rev-vdW-DF2 gives trigonal SiN2S3O14 (P321) a unit cell volume of 301.2 Å³, a number of formula units Z of 1 and a volume per atom of 15.06 Å³.